Calculated properties

CdHgZn5O7 in R3m; PBEsol; cell volume (hexagonal axes) 544.5 Å³; number of formula units Z 3; volume per atom 12.96 Å³
Ir2Rh in I4/mmm; SevenNet-0 (machine-learned potential); volume of the unit cell (6 atoms) 86.44 Å³; volume per atom 14.41 Å³
TaPd9Sb2 in P4/mmm; r2SCAN; unit-cell volume (Z = 1) 192.0 Å³
MgCdZnTe3 in #44; PET-OMat-S (machine-learned potential); cell volume 400.8 Å³; number of atoms in the cell 12
Cu2Ag in #139; r2SCAN; volume of the unit cell 80.77 Å³; number of formula units Z 2; volume per atom 13.46 Å³
SiGeS2 in #8; HSE06+D3(BJ); unit-cell volume 177.2 Å³; number of atoms in the cell 8; volume per atom 22.15 Å³
Pb3CGe2 in I-4m2; PBEsol; unit cell volume 322.2 Å³; number of formula units Z 2
LaCu2BiO2Se2 in Cmm2; PBEsol; volume of the unit cell (48 atoms) 824.7 Å³
Zr4Ag3In in #123; optB88-vdW; cell volume (Z = 1) 162.3 Å³
tetragonal CsPbI3; vdW-DF2; cell volume 525.6 Å³; number of formula units Z 2; volume per atom 52.56 Å³
Fr4ZnSb2 in #166; r2SCAN; cell volume V (hexagonal axes, Z = 3) 1169 Å³
AlGa3S4F4 in P3m1; HSE06+D3; unit cell volume 233.1 Å³; number of formula units Z 1
MnWS2Se2 in #164; r2SCAN+rVV10; unit-cell volume (Z = 1) 116.2 Å³
V5Cu in P2/m; PBEsol; unit-cell volume 76.06 Å³; number of formula units Z 1
W3Nb3PtAg in #47; PET-MAD-S 1.6 (machine-learned potential); volume of the conventional unit cell (Z = 1) 133.4 Å³
Sn2MoO6 in #136; HSE06; cell volume V (18 atoms) 212.6 Å³